## RuOS in Cmmm
PBE results
conventional cell volume: 165.7 Å³
number of formula units Z: 4

## α-Sn
r2SCAN results
conventional cell volume (8 atoms): 283.1 Å³

## Zn5SeTe4 in Imm2
PET-OMat-S (machine-learned potential) results
conventional cell volume: 566.4 Å³
number of atoms in the cell: 20
volume per atom: 28.32 Å³

## Ni5As2 in Ibam
SevenNet-0 (machine-learned potential) results
conventional cell volume (28 atoms): 334.7 Å³
volume per atom: 11.95 Å³